Simulation summary

Within r²SCAN+rVV10, Cs3Li2PuBr9 in P-3m1, No. 164 is found to have a m*_DOS (electrons) of 8.7 m0, a Nc at 300 K of 6.5e+20 per cm³, a gap to the next-higher conduction band in the same spin channel of 0.16 eV, a hole effective mass of 2.3 m0, a mdh* of 5.3 m0 and a valence band effective density of states Nv at 300 K of 3e+20 per cm³.

Within r²SCAN, Sc3Cu2Au in P4/mmm, No. 123 is found to have a number of 3d electrons per scandium atom in filled states of 1.9, a scandium 3d band centre (filled states only, Fermi level at zero) of -2.01 eV, a number of 3d electrons per copper atom in filled states of 9.7, a copper 3d band centre (filled states only, Fermi level at zero) of -3.32 eV, a number of 5d electrons per gold atom in filled states of 9.6 and a gold 5d band centre (filled states only, Fermi level at zero) of -5.30 eV.